Simulation summary

crystal  symmetry  case  method  result
Fe₂GeSi  P4/mmm, No. 123  57Fe Mössbauer spectrum  DFT (r2SCAN)  Fe isomer shift δ (vs. α-Fe) 0.33 mm/s; iron quadrupole splitting Δ 0.06 mm/s; electric field gradient V_zz at Fe 0.35 ×10²¹ V/m²; EFG asymmetry (Fe) 0.00
Al₆Ga₁₂Zn  R3̄, No. 148  -  DFT (r2SCAN)  color coordinate L* 96; a* 0.00; CIELAB b* (+ yellow, − blue) 0.00; C* (CIELAB color) 0.00